Computed values

r2SCAN+rVV10 gives a columbite MgNb2O6 (100)/orthorhombic LaFeO3 (110) stack a work of separation of 1.97 J/m², a shortest distance across of 1.96 Å and an interface dipole of -1.16 eV. SG4 predicts that Ti2Au2AlIn (Amm2) has an energy of mixing from TiAuAl and TiAuIn in the P63/mmc structure of 23.33 meV/atom. r2SCAN+rVV10 predicts that HgCdTe2 (Pbcn) has a field gradient Vzz (Cd) of 1.05 ×10²¹ V/m², a field gradient's asymmetry (Cd) of 0.07, a field gradient Vzz (Te) of 33.3 ×10²¹ V/m² and a field gradient's asymmetry (Te) of 0.43. PBEsol+DMFT predicts that Sr2CuPd3P4 (P-4m2) has a largest lasting moment of a d shell in the paramagnet of 0.029 μB, a largest instantaneous moment of a d shell of 0.796 μB and a mass enhancement of the quasiparticles of 1.016. DFT-r2SCAN predicts that URu4B4 (I41/acd) has a colour CIELAB (L*) of 80, a colour CIELAB (a*) of 0.00, a colour CIELAB (b*) of 1 and a colour CIELAB (C*) of 1. DFT-r2SCAN predicts that a Co4Pd12S7(100) slab (I-43m) has a work function of 4.69 eV. DFT-PBEsol gives Rb2PuO2Cl4 (C2/m) (+2.4% biaxial strain in the (001) plane) (remark: doubtful: the gap is so narrow that the bands may be crossed or inverted) a computed band gap of 0.12 eV. r2SCAN with HSE06 band edges gives a Sn dopant on a Te site in TeO2 (Fdd2) (remark: further charges may be stable) a transition level above valence band (0/-1) of 2.32 eV, a transition level below conduction band (0/-1) of 2.08 eV, a transition level above valence band (-1/-2) of 2.44 eV and a transition level below conduction band (-1/-2) of 1.96 eV. r2SCAN+U gives Ba2CoB6O12 (R-3) a shear modulus of 32.5 GPa, a Young's modulus of 84.5 GPa, a Poisson ratio of 0.30, a density of 4.07 g/cm³, a hydrostatic bulk modulus of 64.0 GPa and a universal anisotropy index of 3.6. r2SCAN+SOC gives p-type carriers in Ba3Sc2O5S (P4/mmm) a Seebeck coefficient at 600 K (doping 1e+18 per cm³) of 687 μV/K, a Seebeck coefficient at 600 K (doping 1e+19 per cm³) of 489 μV/K, a Seebeck coefficient at 600 K (doping 1e+20 per cm³) of 296 μV/K and a Seebeck coefficient at 600 K (doping 1e+21 per cm³) of 128 μV/K. DFT-r2SCAN predicts that Pd3CuAg2 (P-3m1) has a states at the Fermi level of 0.46 per eV per atom. DFT (LDA) predicts that CsK2CdF5 (Immm) has an electron effective mass of 0.58 electron masses. r2SCAN+SOC predicts that kesterite-type Cu2ZnSnS4 (remark: The undoped crystal's own electrons and holes change the coefficient by 10 μV/K or more up to 10¹⁸ per cm³ at 600 K and up to 10¹⁹ at 900 K, and the second set's often at heavier doping and lower temperature too. Those values, of which some even have their sign reversed, hang on the gap, and on giving electrons and holes the same relaxation time. r2SCAN usually makes a gap too narrow. HSE06 gives these bands a gap of 1.32 eV) has a undoped Seebeck coefficient (300 K) of -575 μV/K, a undoped Seebeck coefficient (600 K) of -266 μV/K and a undoped Seebeck coefficient (900 K) of -166 μV/K. rMS-RPBEl predicts that a vanadium dopant on a Hf site in HfPtZn (P-62m) (16.7% V) has a density of states within about 0.4 eV of the Fermi level of 0.641 states/eV per atom, a net spin moment of the cell of 0.000 μB and a largest spin moment on one atom of 0.000 μB. DFT-PBEsol gives In5AlN4Sb2 (P3m1) a density of states within about 0.4 eV of the Fermi level of 0.279 states/eV per atom. DFT-r2SCAN predicts that a LiTbO2(001) slab (Pnma) (top layer Li, then a half-occupied layer of O, O and Tb) has a surface energy of 1.16 J/m².